| Formula | Space group | Theory | Result | experimental value |
|---|---|---|---|---|
| orthorhombic chromium orthovanadate | - | HSE06 | highest Cr on-site moment magnitude within atom-centered spheres 2.42 μ_B | ordered moment 2.1 μB (for Cr, 4.2 K) |
| Ca3O12V4Y | Pm | HSE06 | highest V on-site moment magnitude within atom-centered spheres 1.02 μ_B | - |
| NH4Fe(HAsO4)2 | P-1 | HSE06 | highest Fe on-site moment magnitude within atom-centered spheres 4.07 μ_B | - |
| F6NiSnZn | P312 | HSE06 | highest Ni on-site moment magnitude within atom-centered spheres 1.76 μ_B | - |
| BaIrO8V2 | P-3 | HSE06 | highest Ir on-site moment magnitude within atom-centered spheres 0.49 μ_B | - |
| BiGeMnO5 | C2/c | HSE06 | highest Mn on-site moment magnitude within atom-centered spheres 3.32 μ_B | - |
| AgCl6CrCs2 | P-3m1 | HSE06 | highest Cr on-site moment magnitude within atom-centered spheres 2.79 μ_B | - |
| Rb3Ce2CdS6 | C2/m | HSE06 | highest Ce on-site moment magnitude within atom-centered spheres 0.63 μ_B | - |
| Yb2Pd(BO3)2 | P-1 | HSE06 | highest Pd on-site moment magnitude within atom-centered spheres 0.73 μ_B; highest Yb on-site moment magnitude within atom-centered spheres 0.50 μ_B | - |
| F11OV4 | P1 | HSE06 | highest V on-site moment magnitude within atom-centered spheres 1.54 μ_B; highest O on-site moment magnitude within atom-centered spheres 0.16 μ_B | - |
| Ag2F6Ir | C2/m | HSE06 | highest Ir on-site moment magnitude within atom-centered spheres 0.54 μ_B | - |
| CoO9Ru2Sr3 | P-3m1 | HSE06 | highest Co on-site moment magnitude within atom-centered spheres 2.64 μ_B; highest Ru on-site moment magnitude within atom-centered spheres 1.56 μ_B; highest O on-site moment magnitude within atom-centered spheres 0.18 μ_B | - |
| Cr3O24P6Sb | P1 | HSE06 | highest Cr on-site moment magnitude within atom-centered spheres 1.71 μ_B | - |
| FeInLa2O6 | P21/c | HSE06 | highest Fe on-site moment magnitude within atom-centered spheres 4.05 μ_B; highest O on-site moment magnitude within atom-centered spheres 0.10 μ_B | - |
| Cu(O2)F | Pmn21 | HSE06 | highest Cu on-site moment magnitude within atom-centered spheres 0.70 μ_B; highest O on-site moment magnitude within atom-centered spheres 0.36 μ_B | - |
| Cl4CoRa | I41/amd | HSE06 | highest Co on-site moment magnitude within atom-centered spheres 2.60 μ_B | - |
| Ba3NbO9Sc2 | P-3m1 | HSE06 | highest O on-site moment magnitude within atom-centered spheres 0.29 μ_B | - |
| CrO8P2Y | P-3m1 | HSE06 | highest Cr on-site moment magnitude within atom-centered spheres 2.44 μ_B | - |
| CaCo2O8P2 | P-1 | HSE06 | highest Co on-site moment magnitude within atom-centered spheres 2.56 μ_B | - |
| MnNbO6Sr2 | I4/mmm | HSE06 | highest Mn on-site moment magnitude within atom-centered spheres 3.28 μ_B | - |
| Cl6CrK2Li | P-3m1 | HSE06 | highest Cr on-site moment magnitude within atom-centered spheres 2.75 μ_B | - |
| rhenium dioxide | Pbcn | HSE06 | highest Re on-site moment magnitude within atom-centered spheres 0.50 μ_B | - |
| FeGaIrTi | F-43m | HSE06 | highest Fe on-site moment magnitude within atom-centered spheres 0.81 μ_B | - |
| Cl8Fe2Tl | C2/m | HSE06 | highest Fe on-site moment magnitude within atom-centered spheres 3.87 μ_B; highest Tl on-site moment magnitude within atom-centered spheres 0.25 μ_B; highest Cl on-site moment magnitude within atom-centered spheres 0.17 μ_B | - |
| bonshtedtite (sodium iron carbonophosphate) | - | HSE06 | highest Fe on-site moment magnitude within atom-centered spheres 3.47 μ_B | - |
| Cs2RbTiCl6 | C2/m | HSE06 | highest Ti on-site moment magnitude within atom-centered spheres 0.83 μ_B | - |
| Co3S4 | C2/m | HSE06 | highest Co on-site moment magnitude within atom-centered spheres 1.01 μ_B | - |
| CrF6O2Sb | P-1 | HSE06 | highest Cr on-site moment magnitude within atom-centered spheres 0.82 μ_B | - |
| AlCr3O6 | P-3m1 | HSE06 | highest Cr on-site moment magnitude within atom-centered spheres 2.45 μ_B | - |
| Ag3Br2F6Hf | C2/m | HSE06 | highest Ag on-site moment magnitude within atom-centered spheres 0.38 μ_B; highest Br on-site moment magnitude within atom-centered spheres 0.14 μ_B | - |
| Ce2F12Rb5 | C2/m | HSE06 | highest Ce on-site moment magnitude within atom-centered spheres 0.48 μ_B | - |
| CeGe2Ni2Th | P-3m1 | HSE06 | highest Ce on-site moment magnitude within atom-centered spheres 0.97 μ_B | - |